Computed values

[r²SCAN] Na2BeGeAs2 (space group P3m1, no. 156): effective mass of electrons = 0.40 m_e
[r2SCAN+rVV10] ScAlSe3 (space group Pnma): effective mass of electrons = 1.80 m_e
[HSE06] Cu3V4S8 (space group Cm, no. 8): effective mass of electrons = 4.40 m_e
[r2SCAN+rVV10] Ho2Te5O13 (space group P-1, no. 2): effective mass of electrons = 1.30 m_e
[r²SCAN] K3Pa2NpN6 (space group C2/m, no. 12): effective mass of electrons = 14.00 m_e
[r²SCAN] K3NaMg2Sn2 (space group Pm, no. 6): effective mass of electrons = 0.39 m_e
[HSE06 with spin-orbit coupling where it matters, over all directions] Al2Ge3O9 (space group P-1), carriers: electrons: effective mass of electrons = 0.35 m_e
[r2SCAN+U] Mg3FeSi2O8 (space group Pmc2_1, no. 26): effective mass of electrons = 0.60 m_e
[r²SCAN] open-framework Si (Si24) (space group Cmcm, no. 63), -0.8% uniaxial strain along [001]: effective mass of electrons = 0.28 m_e; vs lab value: unstrained Si (phase not stated): electron mass 0.19 m_e (smallest effective mass)
[r²SCAN] anti-K2NiF4-type Ca4As2O, -1.5% biaxial strain in the (100) plane: effective mass of electrons = 0.29 m_e
[r2SCAN+D3(BJ)-ATM] Li2YSbTe2Se2 (space group P2/m, no. 10) (remark: doubtful): effective mass of electrons = 0.32 m_e
[r2SCAN+rVV10] C2H5NS (space group P2_1/c, no. 14): effective mass of electrons = 1.50 m_e
[r2SCAN+rVV10] C13H9BCl3N (space group P-1): effective mass of electrons = 2.30 m_e
[r²SCAN] TiSn3O8 (space group Immm, no. 71), +1% biaxial strain in the (001) plane (remark: doubtful): effective mass of electrons = 1.18 m_e
[r²SCAN] TaNb3S6 (space group P6322): effective mass of electrons = 0.79 m_e
[r2SCAN+rVV10] RbMnScSe3 (space group Cmcm, no. 63): effective mass of electrons = 1.60 m_e
[r2SCAN+U] CaZnV2O6 (space group P-1): effective mass of electrons = 5.70 m_e
[WC] Y2NbVO8 (space group I-4, no. 82) (remark: doubtful): effective mass of electrons = 3.44 m_e
[optB88-vdW] ScSbSeTe2 (space group C2/m, no. 12): effective mass of electrons = 0.58 m_e
[r2SCAN+rVV10] C9H18N4O5 (space group P21): effective mass of electrons = 6.30 m_e
[r2SCAN+rVV10] PdHfSe2 (space group P2_1/c, no. 14): effective mass of electrons = 1.10 m_e
[r2SCAN+rVV10] Cs2Sr2BiAs (space group P4mm, no. 99): effective mass of electrons = 0.22 m_e
[r²SCAN] RaAl(BO3)F2 (space group P-62c, no. 190): effective mass of electrons = 0.42 m_e
[r2SCAN+rVV10] Tc(CO)3(OH)·H2O (space group I-4, no. 82): effective mass of electrons = 2.50 m_e